First-principles data

## La6C2InSb (Fm-3m)
AM05 results
unit cell volume: 1090 Å³
number of formula units Z: 4

## HgZn3S4 (P3m1)
r²SCAN results
unit cell volume: 168.4 Å³
number of formula units Z: 1

## Ta6PtAl (Pm-3)
r²SCAN results
unit cell volume (Z = 1): 137.8 Å³
volume per atom: 17.23 Å³

## Zr4Al2SbP (Pm)
PBE results
unit cell volume: 159.0 Å³
number of formula units Z: 1
volume per atom: 19.87 Å³

## AlBP2 (Pmn2_1)
r²SCAN results
unit cell volume: 125.7 Å³
number of formula units Z: 2

## SrInRhO4 (Pnma)
r²SCAN results
unit cell volume: 346.4 Å³
number of atoms in the cell: 28

## Ca3Mn2CrO8 (P21)
PBE+U results
unit cell volume: 337.7 Å³
number of atoms in the cell: 28

## NaN3 (Pa-3)
r²SCAN results
unit cell volume: 219.4 Å³
number of atoms in the cell: 16

## V3CrRh20 (Fmm2)
r2SCAN+rVV10 results
unit cell volume: 1283 Å³
number of atoms in the cell: 96

## CoIr (Pmma)
r²SCAN results
unit cell volume: 50.56 Å³
number of atoms in the cell: 4

## Pt2Se3Te (P3m1)
rev-vdW-DF2 results
unit cell volume: 133.7 Å³
number of formula units Z: 1
volume per atom: 22.28 Å³

## Y2Co3Ga9 (Cmcm)
r²SCAN results
unit cell volume (Z = 4): 862.4 Å³

## MgZrRu4 (F-43m)
PET-OMat-S (machine-learned potential) results
unit cell volume: 390.4 Å³
number of atoms in the cell: 24

## Ba2ScTaO6 (Amm2)
PBE results
unit cell volume: 290.4 Å³
number of atoms in the cell: 20
volume per atom: 14.52 Å³

## Nb2Pd (P4/nmm)
vdW-DF-cx results
unit cell volume (6 atoms): 99.85 Å³

## Ti3F6Br5Cl (C2)
PET-MAD-S 1.6+D3(BJ) (machine-learned potential) results
unit cell volume (Z = 2): 723.3 Å³
volume per atom: 24.11 Å³